Calculated properties

| compound | symmetry | method | remark | result |
|---|---|---|---|---|
| Mg2VRh5B2 | P4/mbm | r²SCAN | - | unit cell volume (20 atoms) 254.0 Å³ |
| In₄Se₃S | C2/m | PBE+D3(BJ) | - | unit cell volume 910.5 Å³; number of atoms in the cell 32 |
| PtTeSe4 | C2/m | rVV10 | - | unit cell volume (Z = 2) 295.1 Å³ |
| NiCu | P-6m2 | GGA-PBE | - | volume of the conventional unit cell (2 atoms) 23.03 Å³ |
| RbAgAlF6 | C2 | SevenNet-l3i5 (machine-learned potential) | doubtful | volume of the unit cell (Z = 2) 322.7 Å³ |
| HfNb₃N₄ | C2/c | r²SCAN | - | volume of the unit cell 347.3 Å³; number of atoms in the cell 32 |
| TaNiPt | C2/m | GGA-PBEsol | - | unit cell volume 348.2 Å³; number of atoms in the cell 24 |
| Ga4TeSe2S | Pm | PET-OMAD-S+D3(BJ) (machine-learned potential) | - | volume of the conventional unit cell 189.6 Å³; number of formula units Z 1 |
| Pb₂ZrNbO₆ | P4/mmm | GGA-PBE | - | unit cell volume (10 atoms) 141.6 Å³; volume per atom 14.16 Å³ |
| Li₂TlCl₃ | Immm | HSE | - | conventional cell volume (Z = 2) 274.4 Å³ |
| TlBaNpS4 | I4mm | r2SCAN+rVV10 | - | cell volume 415.9 Å³; number of formula units Z 2; volume per atom 29.71 Å³ |
| V₆InSb | Pm3̄ | SOGGA11 | - | cell volume (Z = 1) 128.0 Å³ |
| Ba3Al2ThO8 | P-3m1 | r²SCAN | - | volume of the conventional unit cell 233.5 Å³; number of atoms in the cell 14 |
| Ca₄As₂BrI | R3̄m | mBEEF | - | volume of the unit cell (hexagonal axes) 734.6 Å³; number of atoms in the cell 24 |
| Rb₂SeCl₄I₂ | I4/mmm | GGA-PBEsol | - | volume of the conventional unit cell (Z = 2) 573.6 Å³ |
| CdAlInS₂Te₂ | C2 | PBEsol+D3(BJ) | - | cell volume V (Z = 2) 381.8 Å³ |
| NdNi₂GeC | Cmcm | GGA-PBE | - | volume of the unit cell 294.8 Å³; number of formula units Z 4; volume per atom 14.74 Å³ |
| Ca₃Zn₂Ga | P3̄m1 | r²SCAN | - | volume of the unit cell (Z = 2) 291.6 Å³ |
| Rb2PaI5F | I4mm | r2SCAN+rVV10 | - | volume of the unit cell (18 atoms) 776.2 Å³; volume per atom 43.12 Å³ |
| ThSn₂O₄ | I4/mmm | vdW-DF-cx | - | unit cell volume (14 atoms) 228.5 Å³ |
| Sr₂Si₃O₈ | P2₁/c | r²SCAN | - | conventional cell volume 738.4 Å³; number of atoms in the cell 52 |
| GeSiO₄ | P4̄2₁m | rigid-ion Morse (force field) | - | cell volume 106.6 Å³; number of formula units Z 2 |
| face-centered cubic Ta | - | AM05 | - | unit-cell volume (4 atoms) 72.57 Å³; volume per atom 18.14 Å³ |
| AgNb3Ru3Te8 | R3 | GGA-PBEsol | - | cell volume (hexagonal axes) 1062 Å³; number of atoms in the cell 45 |